DFT results

Ni4ErB (0001) surface (P6/mmm, no. 191) by learned potential, on a structure that it relaxed and DFT didn't → adsorption energy of CO predicted by a machine-learned interatomic potential on its own optimized structure, with no DFT optimization -1.77 eV